Q: What does HSE06 give for SiC in I212121?
A: The unit-cell volume (16 atoms) is 173.5 Å³.

Q: What does r²SCAN give for ZrPdO₃ in P2₁, no. 4?
A: The unit-cell volume (40 atoms) is 478.8 Å³.

Task: estimate the SevenNet-l3i5 (machine-learned potential) result for ZnCuS₂O₈ in C2/m, no. 12.
Answer: unit-cell volume (24 atoms) 281.0 Å³ and volume per atom 11.71 Å³

Q: What does PET-OMat-S (machine-learned potential) give for HgTe in F-43m?
A: The unit-cell volume (8 atoms) is 296.6 Å³ and the volume per atom is 37.08 Å³.

Q: What does r²SCAN give for trinickel aluminide in I4/mmm, no. 139?
A: The unit-cell volume is 88.24 Å³ and the number of atoms in the cell is 8.

Task: estimate the LDA result for ordered In₀.₈Al₀.₂As₀.₂Sb₀.₈ in R-3m, no. 166.
Answer: unit-cell volume (hexagonal axes) 754.2 Å³ and number of atoms in the cell 30

Q: What does PBEsol give for NaCd2GaSe4 in I-4?
A: The unit-cell volume (Z = 2) is 438.6 Å³.

Task: estimate the PET-MAD-S 1.6+D3(BJ) (machine-learned potential) result for ferroelectric LiTaO3 in R3c.
Answer: unit-cell volume (hexagonal axes, 30 atoms) 310.3 Å³

Q: What does PBE+D3(BJ) give for GaIn₃Se₄ in P3m1, no. 156?
A: The unit-cell volume is 224.1 Å³, the number of formula units Z is 1 and the volume per atom is 28.02 Å³.

Task: estimate the EAM (force field) result for Pd₃Ag in Pm-3m, no. 221.
Answer: unit-cell volume (Z = 1) 60.68 Å³

Q: What does non-SCC DFTB (tight binding) give for alpha-cristobalite silicon(IV) oxide in P4₁2₁2, no. 92?
A: The unit-cell volume is 162.2 Å³, the number of formula units Z is 4 and the volume per atom is 13.52 Å³.

Q: What does PET-OMAD-S (machine-learned potential) give for ordered Cs₁.₅Rb₀.₂₅K₀.₂₅CuP in Cm, no. 8?
A: The unit-cell volume is 968.3 Å³, the number of atoms in the cell is 32 and the volume per atom is 30.26 Å³.

Task: estimate the r²SCAN result for Sc2ZrN in P63/mmc.
Answer: unit-cell volume (8 atoms) 142.3 Å³

Q: What does r²SCAN give for GeSi₅ in I-4m2, no. 119?
A: The unit-cell volume is 246.0 Å³, the number of atoms in the cell is 12 and the volume per atom is 20.50 Å³.

Task: estimate the r²SCAN result for Ba2Pt2In in C2/c.
Answer: unit-cell volume 552.8 Å³ and number of formula units Z 4

Task: estimate the r²SCAN result for vanadium(II) sulfide in P6₃/mmc, no. 194.
Answer: unit-cell volume (4 atoms) 62.92 Å³

Q: What does r²SCAN give for VPN₃ in Amm2, no. 38?
A: The unit-cell volume is 122.7 Å³ and the number of atoms in the cell is 10.

Q: What does PET-OMAD-S (machine-learned potential) give for Pb₃CaS₂Se₂ in R-3m, no. 166?
A: The unit-cell volume (hexagonal axes) is 634.1 Å³ and the number of atoms in the cell is 24.

Q: What does PBE give for Ga₂Cr₁₅Ca₂ in R-3m, no. 166?
A: The unit-cell volume (hexagonal axes) is 787.2 Å³ and the number of formula units Z is 3.

Q: What does PBE give for PbSi₄CGe₄ in R3m, no. 160?
A: The unit-cell volume (hexagonal axes, 30 atoms) is 639.1 Å³ and the volume per atom is 21.30 Å³.

Task: estimate the SevenNet-l3i5 (machine-learned potential) result for AlYSe₃ in R-3c, no. 167.
Answer: unit-cell volume (hexagonal axes) 700.7 Å³ and number of formula units Z 6

Task: estimate the r²SCAN+U result for Mo₉O₂₆ in P2/c, no. 13.
Answer: unit-cell volume 1002 Å³ and number of atoms in the cell 70

Q: What does PET-OMat-S (machine-learned potential) give for ZrHfCo₄Si₄ in Cmmm, no. 65?
A: The unit-cell volume is 269.1 Å³ and the number of formula units Z is 2.

Q: What does PBEsol give for RuBiO₃ in R3c, no. 161?
A: The unit-cell volume (hexagonal axes) is 353.6 Å³ and the number of formula units Z is 6.